| Crystal | Symmetry | Case | Theory | Remark | Result |
|---|---|---|---|---|---|
| CaCu3Zn2 | P6/mmm | - | DFT-r2SCAN | - | product of resistivity and electron mean free path along the least favourable axis 12.5 ×10⁻¹⁶ Ω m² |
| wurtzite BeSe | - | F_{Se} center | r2SCAN with HSE06 band edges | - | zero-phonon line energy E_ZPL for capture of a hole by the defect with charge 0 2.74 eV; lattice relaxation energy for hole capture by the 0 charge state 0.71 eV; avg. phonon energy (h⁺ capture at q = 0) 47 meV; Huang–Rhys factor S (lower bound, hole capture, q = 0) 15.3; classical hole capture barrier (q = 0) 1.45 eV; peak photon energy emitted if hole capture by the 0 charge state is radiative 2.03 eV |
| CaAgGa₄ | Cmcm, No. 63 | - | DFT-r2SCAN | - | elastic shear modulus 28.7 GPa; Young's modulus 74.8 GPa; Poisson ratio 0.30; mass per unit volume 6.10 g/cm^3; bulk modulus B 62.8 GPa; universal anisotropy factor AU 0.49 |
| Sc₃MoO₆ | R-3, No. 148 | - | r2SCAN+U | - | maximum atomic magnetic moment μ_max 1.74 Bohr magnetons; saturation magnetization 0.00 T; energy of the lowest non-ferromagnetic order relative to the ferromagnetic state -2 meV per magnetic atom |
| a-C₀.₆₅B₀.₃₅ (mass density 3.013 g cm⁻³) | - | - | r2SCAN with HSE06's shift | a learned potential made the glass; this method failed a lab check: refractive index | index of refraction (n) for 633 nm light 3.345 |
| HfZrO₄ | P2₁, No. 4 | - | DFT-r2SCAN | - | C11 403 GPa; C12 130 GPa; C13 143 GPa; C22 396 GPa; C23 108 GPa; C33 374 GPa |
| Ba₂OTe | P4/nmm, No. 129 | - | r2SCAN+rVV10 shifted to the HSE06 gap | - | long-wavelength index of refraction 2.21; high-frequency dielectric constant ε∞ 4.87; optical constant n at 589 nm 2.34; optical birefringence (λ → ∞) 0.053; optical anisotropy Δn (589 nm) 0.089; threshold energy for direct absorption of 1 per micrometer 2.84 eV |
| Zr₄Ta₄CuAu₃ | I4mm, No. 107 | - | MACE-MPA-0 (machine-learned potential) | - | elastic stiffness constant C44 59.75 GPa; ν_VRH 0.351; polycrystalline longitudinal sound velocity 4.051 km/s; polycrystalline transverse sound velocity 1.943 km/s; elastic Debye temperature θD 243.5 K |
| TiPd₃Au₄ | Immm, No. 71 | - | DFT-r2SCAN | - | electric field gradient Vzz at Ti 1.44 ×10²¹ V/m²; Ti quadrupolar asymmetry parameter ηQ 0.45; absolute value of the nuclear quadrupole coupling constant of titanium 8.60 MHz; highest ν_NQR(Ti) 1.81 MHz |
| Li₂BaSb₂ | I4/mmm, No. 139 | - | r2SCAN+rVV10 | - | volume 26.8 Å³ per atom |
| Y2Si2O7 | P21/m | interstitial H, in the growth that favours it most | r2SCAN with HSE06 band edges | - | defect formation energy of the +1 charge state for EF at the valence band edge -2.11 eV; defect formation energy of the -1 charge state for EF at the valence band edge 6.13 eV |
| Rh₅Pt₆Cu | Immm, No. 71 | - | r2SCAN + spin-orbit coupling | - | magnetocrystalline anisotropy constant 1.39 MJ/m³; E_MAE 0.30 meV per magnetic atom; magnetic anisotropy field HK 11 T; dimensionless magnetic hardness (κ) 4.20; BH_max limit 20 kJ/m³; spin magnetisation 0.32 T |